crystal, space group, method, "area-weighted surface energy of the Wulff shape (MLIP-relaxed slabs, no DFT relaxation) [J m-2]", Wulff area fraction of the main facet family from slabs relaxed with a machine-learning potential but not with DFT [%], "Wulff shape flatness (MLIP-relaxed slabs, no DFT relaxation)", equilibrium crystal shape (ECS) elongation from MLFF-relaxed slabs without DFT relaxation, "Wulff shape sphericity (MLIP-relaxed slabs, no DFT relaxation)"
Al4BrCu4PSe6, F-43m, "a learned potential, on slabs that it relaxed and DFT didn't", 0.67, 89, 1, 1, 0.93
Ga2KPt2Zn, P4/nmm, "a learned potential, on slabs that it relaxed and DFT didn't", 0.41, 70, 4.37, 1, 0.65